rutile TiO2, nearest-neighbor H_i–H_i pair | HSE06 (remark: sensitive to the host's soft mode) | metastable E(2+/+) - E_VBM 3.18 eV | metastable E_CBM - E(2+/+) 0.21 eV | metastable E(+/0) - E_VBM 3.13 eV | metastable E_CBM - E(+/0) 0.26 eV
hafnium oxide HfO2 (space group Pca21), nearest-neighbor Al_Hf–Al_Hf pair | HSE06 (remark: the host may rearrange around Al_Hf–Al_Hf(0)) | metastable E(0/-) - E_VBM 1.98 eV | metastable E_CBM - E(0/-) 4.11 eV
β-Ga2O3 (space group C2/m), S on O's site next to a vacancy of Ga | HSE06 (remark: S_O–v_Ga(+3) can rearrange into a lower defect; S_O–v_Ga can rearrange into a lower defect) | metastable E(4+/3+) - E_VBM 0.79 eV | metastable E_CBM - E(4+/3+) 3.39 eV | metastable E(3+/2+) - E_VBM 3.36 eV | metastable E_CBM - E(3+/2+) 0.83 eV
cubic In2O3, nearest-neighbor C_O–H_i pair | HSE06 (remark: the host may rearrange around C_O–H_i(+3)) | metastable E(4+/3+) - E_VBM 1.35 eV | metastable E_CBM - E(4+/3+) 1.25 eV | metastable E(3+/2+) - E_VBM 2.37 eV | metastable E_CBM - E(3+/2+) 0.23 eV
cubic Y2O3, nearest-neighbor Si_Y–V_Y pair | HSE06 | metastable E(-/2-) - E_VBM 1.59 eV | metastable E_CBM - E(-/2-) 4.07 eV | metastable E(2-/3-) - E_VBM 5.55 eV | metastable E_CBM - E(2-/3-) 0.10 eV
wurtzite AlN (space group P63mc), C on N's site next to Sc on Al's site | HSE06 | metastable E(3+/2+) - E_VBM 0.60 eV | metastable E_CBM - E(3+/2+) 5.00 eV | metastable E(2+/+) - E_VBM 0.39 eV | metastable E_CBM - E(2+/+) 5.21 eV | metastable E(+/0) - E_VBM 0.50 eV | metastable E_CBM - E(+/0) 5.10 eV
hexagonal GeO2, F_O | PBE0 | metastable E(+/0) - E_VBM 5.09 eV | metastable E(0/-) - E_VBM 4.19 eV
fluorite CeO2, Sc_Ce | r2SCAN (remark: the host may rearrange around Sc_Ce(+1)) | metastable E(+/0) - E_VBM 0.17 eV
rutile SnO2 (space group P42/mnm), nearest-neighbor N_O–Ta_Sn pair | HSE06 (remark: N_O–Ta_Sn(+6) may not be converged; the host may rearrange around N_O–Ta_Sn(+6)) | metastable E(6+/5+) - E_VBM 1.15 eV | metastable E_CBM - E(6+/5+) 1.69 eV
theta-Al2O3, nearest-neighbor N_O–H_i pair | r2SCAN | metastable E(2+/+) - E_VBM -0.07 eV | metastable E(+/0) - E_VBM -0.25 eV | metastable E(-/2-) - E_VBM 3.93 eV
zinc-blende GaP (space group F-43m), nearest-neighbor O_P–V_P pair | HSE06 (remark: the host may rearrange around O_P–v_P(0); O_P–v_P can rearrange into a lower defect) | metastable E(+/0) - E_VBM 0.67 eV | metastable E_CBM - E(+/0) 1.57 eV
c-BN, O_N | r2SCAN | metastable E(+/0) - E_VBM 4.78 eV | metastable E(0/-) - E_VBM 4.87 eV
monoclinic ZrO2 (space group P21/c), Sc on Zr's site next to Y on Zr's site | r2SCAN | metastable E(-/2-) - E_VBM 0.22 eV
HfZrO4 (space group Pc), W on Hf's site next to a vacancy of O, an ordered alloy | r2SCAN | metastable E(0/-) - E_VBM 3.79 eV | metastable E(-/2-) - E_VBM 3.70 eV
hexagonal La2O3, O_i | PBE0 | metastable E(+/0) - E_VBM 0.91 eV
indium gallium zinc oxide InGaZnO4 (space group P2/m), nearest-neighbor Al_Ga–V_O pair, ordered alloy | r2SCAN | metastable E(2+/+) - E_VBM 1.80 eV | metastable E(+/0) - E_VBM 1.19 eV
zircon-type ZrSiO4, nearest-neighbor N_O–Y_Zr pair | r2SCAN (remark: N_O–Y_Zr(+4) may not be converged; the host may rearrange around N_O–Y_Zr(+4)) | metastable E(4+/3+) - E_VBM 0.63 eV
rock-salt MgO, nearest-neighbor Al_Mg–B_Mg pair | HSE06 (remark: Al_Mg–B_Mg can rearrange into a lower defect) | metastable E(+/0) - E_VBM 5.76 eV | metastable E_CBM - E(+/0) 0.78 eV
zinc-blende ZnS (space group F-43m), Na on Zn's site next to interstitial H | HSE06 | metastable E(-/2-) - E_VBM 2.01 eV | metastable E_CBM - E(-/2-) 1.37 eV
β-Si3N4, nearest-neighbor P_Si–P_Si pair | HSE06 | metastable E(2+/+) - E_VBM 3.52 eV | metastable E_CBM - E(2+/+) 2.25 eV | metastable E(+/0) - E_VBM 2.25 eV | metastable E_CBM - E(+/0) 3.52 eV | metastable E(0/-) - E_VBM 4.87 eV | metastable E_CBM - E(0/-) 0.91 eV
wurtzite GaN (space group P63mc), V_N | r2SCAN | metastable E(3+/2+) - E_VBM -0.13 eV | metastable E(2+/+) - E_VBM -0.15 eV
zinc-blende InP, nearest-neighbor Be_In–O_P pair | HSE06 | metastable E(2+/+) - E_VBM 0.83 eV | metastable E_CBM - E(2+/+) 0.52 eV
quartz (SiO2) (space group P3221), nearest-neighbor Al_Si–Li_i pair | HSE06 (remark: some electrons of Al_Si–Li_i(-2) may be the host's own) | metastable E(-/2-) - E_VBM 7.07 eV | metastable E_CBM - E(-/2-) 0.71 eV
zinc-blende ZnTe, nearest-neighbor N_Te–V_Te pair | HSE06 (remark: N_Te–v_Te can rearrange into a lower defect) | metastable E(+/0) - E_VBM 1.82 eV | metastable E_CBM - E(+/0) 0.42 eV